Simulation summary

pyrochlore lanthanum hafnate, temperature: 300, grain: 20, mass of: La, mass: 45.0 by Boltzmann equation in the hybrid HSE06, with La's mass set to 45 -> coherence fraction κ_C/κ_L at 300 K (HSE06 phonon BTE, one element's mass changed) 21.03 %, proportion of heat-carrying phonon scattering due to 4-phonon interactions at 300 K (Peierls-Boltzmann equation, HSE06 hybrid functional, one element assigned a different mass) 9.8 %, 50% heat accumulation mean free path Λ_50 at 300 K from the Boltzmann transport equation (HSE06, mass substitution on one element) 29.0 nm, a-axis lattice thermal conductivity at 300 K (BTE, HSE06, atomic mass of one element modified) 3.04 W/m-K, b-axis lattice thermal conductivity κ_lat at 300 K with mass substitution on one element (HSE06, phonon BTE) 3.04 W/m-K, lattice thermal conductivity along the c axis at 300 K (BTE, HSE06) with the atomic mass of one element altered 3.04 W/m-K